InAlSe2 [Cc]
functional: LDA
remark: doubtful: it relaxed to a cell whose proportions differ from the given one's by over 8%
unit cell volume: 402.8 Å³
number of atoms in the cell: 16